Computed values

DFT-r2SCAN predicts that Os4Sb4TeS3 (P1) has a unit-cell volume of 236.4 Å³ and a number of atoms in the cell of 12.
r2SCAN+rVV10 predicts that YTeAt (Pmmn) has a unit-cell volume (6 atoms) of 236.1 Å³.
PET-MAD-S 1.6 (machine-learned potential) predicts that CsRbPb2STe2 (Cm) has a volume of the conventional unit cell of 598.6 Å³ and a number of formula units Z of 2.
PET-OMAD-S (machine-learned potential) predicts that Sc3N2 (P-3m1) has a unit cell volume (Z = 1) of 68.35 Å³ and a volume per atom of 13.67 Å³.
DFT-r2SCAN gives La2Rh4AgSb3 (P-4m2) a unit cell volume (10 atoms) of 212.6 Å³.
DFT-r2SCAN gives Co2PdGa2 (Immm) a cell volume (10 atoms) of 132.1 Å³.
r2SCAN+rVV10 predicts that BaMn2P2 (I4/mmm) has a unit cell volume (Z = 2) of 209.2 Å³ and a volume per atom of 20.92 Å³.
DFT-r2SCAN predicts that La4Hg3Ga (R-3m) has a unit cell volume (hexagonal axes) of 697.0 Å³, a number of atoms in the cell of 24 and a volume per atom of 29.04 Å³.
DFT-r2SCAN gives thenardite-type Ag2SO4 a conventional cell volume of 763.6 Å³ and a number of formula units Z of 8.
r2SCAN+rVV10 predicts that PbCdCl4 (C2/m) has a cell volume (12 atoms) of 326.6 Å³.
DFT-HSE06 predicts that Y7ScO12 (R-3) has a unit cell volume (hexagonal axes, 60 atoms) of 865.8 Å³.
DFT-r2SCAN predicts that BeCd3Te4 (I-42m) has a unit cell volume of 505.5 Å³ and a number of formula units Z of 2.
DFT (LDA) gives Sc7GaN8 (Cmmm) a unit-cell volume of 343.3 Å³ and a number of formula units Z of 2.
DFT-r2SCAN gives NiPtAl3 (P3m1) a unit cell volume of 73.95 Å³ and a number of atoms in the cell of 5.
PET-OMAD-S (machine-learned potential) gives PbBr2 (P42/mnm) a unit cell volume (Z = 2) of 224.8 Å³.
DFT-PBEsol gives KYSi2O6 (I-42m) a unit cell volume of 188.0 Å³ and a number of atoms in the cell of 20.
WC predicts that 15R-ZnS has a volume of the conventional unit cell (hexagonal axes) of 574.8 Å³ and a number of formula units Z of 15.
DFT-PBEsol gives Yb2SnTiO6 (P4/mmm) a conventional cell volume (10 atoms) of 118.1 Å³.
r2SCAN+rVV10 predicts that Ga2Te3 (Cc) has a unit cell volume of 623.4 Å³ and a number of formula units Z of 4.
r2SCAN+rVV10 gives BaInBrCl2 (P21/m) a unit cell volume (10 atoms) of 333.6 Å³ and a volume per atom of 33.36 Å³.
DFT-PBEsol gives PtSeTe (C2/m) a volume of the conventional unit cell of 270.6 Å³, a number of formula units Z of 4 and a volume per atom of 22.55 Å³.
DFT-PBEsol gives Ca4Al3GaAs4O4 (Cm) a cell volume V (32 atoms) of 587.5 Å³ and a volume per atom of 18.36 Å³.
r2SCAN+D3(BJ) gives Sb3Se4 (C2/m) (remark: doubtful: the cell's symmetry or starting geometry may have kept it from a lower structure) a unit cell volume of 374.6 Å³, a number of formula units Z of 2 and a volume per atom of 26.76 Å³.
r2SCAN+rVV10 predicts that ScNbF7 (Imm2) has a volume of the conventional unit cell of 487.4 Å³ and a number of formula units Z of 4.